Compound; Space group; Method; Remark; Theoretical E_onset − E_g [eV]; Threshold energy for direct absorption of 10 per micrometer [eV]; Optical absorption coefficient for vertical transitions at a wavelength of 589 nm [per μm]; Maximum theoretical PV efficiency for a 0.5-micrometer-thick absorber (direct absorption only) [%]
SnCa₄Te₅; I4/mmm; r2SCAN+rVV10 shifted to the HSE06 gap; -; 0.00; 1.37; 34; 31.1
GaNaP₂Se₆; P3̄1c; r2SCAN+rVV10 shifted to the HSE06 gap; -; 0.37; 2.83; 0.11; 14.2
Ho₃Li₄SbSe₈; R3̄m; r2SCAN shifted to the HSE06 gap; 4f levels left out; 0.67; 2.93; 0.00; 5.3